{"formula": "ZrO2(100) [Pca21]/Ba2ZnBi2(010) [Ibam] junction", "xc": "r2SCAN+rVV10 with HSE06 band edges", "VBO (ZrO2 − Ba2ZnBi2) [eV]": -5.08, "CBO (ZrO2 − Ba2ZnBi2) [eV]": 0.39}
{"formula": "PbTi2O6", "sg": "C2/m", "xc": "r²SCAN", "principal EFG component V_zz at the Pb site [×10²¹ V/m²]": 29.2, "EFG asymmetry (Pb)": 0.45, "principal EFG component V_zz at the Ti site [×10²¹ V/m²]": -3.75, "EFG asymmetry (Ti)": 0.86, "magnitude of the Ti quadrupole coupling constant [MHz]": 22.4, "position of the highest-frequency peak in the titanium NQR spectrum [MHz]": 4.42}